Simulation summary

r2SCAN gives Sc4Co2RuSn [R-3m, rhombohedral] an elastic constant C11 of 171 GPa, an elastic constant C12 of 74.1 GPa, an elastic constant C13 of 54.3 GPa, an elastic constant C33 of 190 GPa, an elastic constant C44 of 61.2 GPa and an elastic constant C14 of -8.6 GPa.
r2SCAN gives CoSF [P2/m, monoclinic] an elastic constant C46 of -0.1 GPa.
r2SCAN gives Y2Rh2Cu [Immm] an elastic constant C11 of 167 GPa, an elastic constant C12 of 114 GPa, an elastic constant C13 of 78.3 GPa, an elastic constant C22 of 173 GPa, an elastic constant C23 of 72.2 GPa and an elastic constant C33 of 183 GPa.
r²SCAN+U predicts that SrCoSbO5 [C2/c, monoclinic] (remark: elastically unstable) has an elastic constant C46 of 39.5 GPa.
r2SCAN gives MnPd12Cu3 [P4/mmm, tetragonal] an elastic constant C11 of 214 GPa, an elastic constant C12 of 152 GPa, an elastic constant C13 of 156 GPa, an elastic constant C33 of 215 GPa, an elastic constant C44 of 78.6 GPa and an elastic constant C66 of 74.2 GPa.
r2SCAN predicts that SrRh2O4 [Pnma, orthorhombic] has an elastic constant C44 of 100 GPa, an elastic constant C55 of 68.2 GPa and an elastic constant C66 of 81.4 GPa.
r2SCAN predicts that Ca(BF4)2 [C2/c, monoclinic] has an elastic constant C44 of 1.7 GPa, an elastic constant C55 of 10.6 GPa, an elastic constant C66 of 13.5 GPa, an elastic constant C15 of -3.2 GPa, an elastic constant C25 of -1.3 GPa and an elastic constant C35 of -5.6 GPa.
r2SCAN gives ZrAu6In [C2/m, monoclinic] an elastic constant C44 of 38.1 GPa, an elastic constant C55 of 28.4 GPa, an elastic constant C66 of 37.9 GPa, an elastic constant C15 of -13.5 GPa, an elastic constant C25 of -2.2 GPa and an elastic constant C35 of 6.9 GPa.